compound; space group; functional; shifted CNL position E_CNL − EV [eV]
tetragonal Tl7Ca2Cd12Te9F17; P-4m2, No. 115; derived from HSE06 and from an estimate of the branch point (r2SCAN+rVV10); 0.46